Computed values

Crystal & Symmetry & System & Theory & Frequency of the lowest Γ-point optical mode (negative values denote imaginary frequencies) [cm⁻¹] \\
\hline
Ag₂GeS₂Te & Cmc2₁ & sheared by +3% between the [010] and [001] axes & HSE06 & 29.52 \\